Crystal, Symmetry, Method, Linear specific heat coefficient [mJ/(mol K²)]
MoNiB2, Pnma, PBEsol with the coupling to phonons, 3.34